Calculated properties

crystal, space group, case, lab value, theory, remark, result
SmGdO2Cl2, P4mm, -, -, r²SCAN shifted to the HSE06 gap, -, refractive index at 589 nm (across c) 2.00; refractive index at 589 nm (along c) 1.96
CaCu3S3, R-3, "Mg_Ca, 1 in every 4 substituted", -, r2SCAN, -, density of states within about 0.4 eV of the Fermi level 0.640 states/eV per atom
L12 CrPt3, -, -, "ordered moment 2.22 μB (for Cr, 300 K, ordered alloy)", N12, -, density of states within about 0.4 eV of the Fermi level 1.155 states/eV per atom; spin polarisation near the Fermi level 58.52 %; largest spin moment on one atom 2.597 μB
KScIn2Br6, R-3, -, -, r²SCAN+rVV10, -, nearest neighbours (Sc–Br) 2.64 Å; nearest neighbours (K–Br) 3.20 Å; nearest neighbours (In–Br) 3.22 Å
Y4CoIn, C2/c, -, -, r2SCAN, -, mean Bader charge (Y) 1.17 e; mean Bader charge (Co) -2.38 e; mean Bader charge (In) -2.30 e
WS2, P63/mmc, "V migration by the interstitial mechanism, bulk 2H, charge +2, unpaired electrons: 3", -, HSE06, "r2SCAN's barrier changed by -0.15 eV from the smaller supercell to the larger, so it may not be converged in the cell's size", migration barrier (within the (0 0 1) plane) 1.37 eV
MgZn4SSe4, R3m, -, -, r2SCAN, -, mean electron mass 0.16 electron masses
Ce2MnN3, Immm, -, -, r2SCAN, -, elastic constant (C44) 125 GPa; elastic constant (C55) 89.6 GPa; elastic constant (C66) 86.0 GPa
MgIn2VO6, R3, "neutral antisite vanadium on the Mg sublattice, 40-atom supercell, referenced to the pure elements", -, r2SCAN, "doubtful: the run may have ended in a false, metastable or unconverged electronic or spin state", defect formation energy 0.30 eV
KVP2S7, C2, -, -, r²SCAN + spin-orbit coupling, -, "orbital moments (spins along b, V) -0.028 μB"
RbGaPH, P63mc, -, -, HSE06, -, computed band gap 2.65 eV
Ag2ScGaSe4, I-4, -, -, HSE06, -, lowest optical phonon at the zone centre (negative if imaginary) 30.07 cm⁻¹